| crystal | symmetry | system | method | result | expt. |
|---|---|---|---|---|---|
| GdUN2 | R-3m | - | r2SCAN | E_form -1.66 eV/atom | - |
| La2Rh15In2 | R-3m | - | r2SCAN | theoretical VBM–CBM gap 0.00 eV | - |
| LiScS2 | R-3m | at 4 GPa | LDA | directional harmonic mean hole mass ⟨1/m_h*⟩⁻¹ 0.606 m₀ | - |
| CaGe | Cmcm | - | r2SCAN | N(E) within ~0.2 eV of E_F 0.348 states/eV per atom; unscreened plasma energy averaged over polarisation directions 2.923 eV; (ρλ)_avg over directions 31.50 10⁻¹⁶ Ω m² | - |
| BiSbSeTe2 | R3m | 2D sheet, 3L | PBE+D3(BJ) | cleavage energy 0.51 J m-2 | - |
| PdBeSi | F-43m | - | r2SCAN | magnetic moment per atom 0.00 μB per atom | - |
| PdAs | P63/mmc | - | r²SCAN+rVV10 | ρ 8.74 g/cm^3; formation energy ΔE_cp relative to the most competing phases 74 meV per atom; cohesive energy 4.05 eV/atom; N(E_F) 0.42 per eV per atom | - |
| AgVF4 | P21/c | - | r²SCAN+U | maximum local magnetic moment 1.52 μB; μ_0M_s 0.29 T; min(E_non-FM) − E_FM 0.0 meV per magnetic atom | - |
| LiGeSb | F-43m | - | LDA | volume per atom 19.6 Å³ per atom | - |
| Cs2Cu2TiS4 | P42/mcm | - | PBE | volume per atom 25.4 Å³ per atom | - |
| Ta2NSe2 | P-3m1 | - | r2SCAN | transport spin polarisation P_t (negative for minority spin) 0.0 %; lowest Drude plasma frequency in any crystal direction 0.76 eV; largest plasma energy ħω_p along any direction 4.74 eV; ρλ figure of merit 19.5 10⁻¹⁶ Ω m²; resistivity × electron MFP, best axis 13.2 10⁻¹⁶ Ω m²; ρ × λ (worst-case axis) 443.5 10⁻¹⁶ Ω m² | - |
| Y2Rh3Si2 | C2/m | - | r2SCAN | volume per atom 17.6 Å³ per atom | - |
| zinc-blende cadmium(II) telluride | - | (001) in-plane biaxial strain of +1.5%, no out-of-plane cell relaxation | PET-OMAD-S+D3(BJ) (machine-learned potential) | strain energy 4.133 meV per atom; mean in-plane stress (negative in compression) 1.294 GPa | - |
| Bi2Sb2Se3Te3 | C2/m | 2D sheet, 1 monolayer | PET-MAD-S 1.6+D3(BJ) (machine-learned potential) | cleavage energy 0.35 J m-2 | - |
| Ti | P6/mmm | +0.75% shear strain between [11-20] and [0001] | EAM (force field) | strain energy 0.048 meV per atom; τ_shear 0.113 GPa | - |
| YSc2GaN4 | P4/mmm | (001) in-plane biaxial strain of +1.5% | PBE | directional harmonic mean hole mass ⟨1/m_h*⟩⁻¹ 0.356 m₀; strain energy 4.719 meV per atom; mean in-plane stress (negative in compression) 4.121 GPa | - |
| bcc elemental potassium | - | +1% [110] uniaxial strain | r2SCAN | electron-phonon interaction constant lambda 0.099; electronic mean free path at T = 300 K 68.12 nm | unstrained K (Im-3m): electron–phonon coupling constant = 0.13 (recommended thermodynamic lambda) |
| ZrPdSn | F-43m | - | LDA | directional harmonic mean hole mass ⟨1/m_h*⟩⁻¹ 0.576 m₀ | - |
| La3InB | Pm-3m | - | r2SCAN | G 25 GPa; Young's modulus 63 GPa | - |
| Au2NiSn3 | R-3c | - | PBE | N(E) within ~0.4 eV of E_F 0.463 states/eV per atom | - |
| Cr2TiO5 | Cc | - | r²SCAN+U | ρ 4.71 g/cm^3; formation energy ΔE_cp relative to the most competing phases 18 meV per atom | - |
| rutile germanium(IV) oxide | - | (001) in-plane biaxial strain of +0.5% | optB86b-vdW | strain energy 0.397 meV per atom; mean in-plane stress (negative in compression) 1.744 GPa | - |
| RbTlPtO2 | Imm2 | - | HSE06 | theoretical VBM–CBM gap 1.73 eV | - |
| Ca2MnSbO6 | P21/m | - | r²SCAN+U | ρ 4.97 g/cm^3; formation energy ΔE_cp relative to the most competing phases 13 meV per atom | - |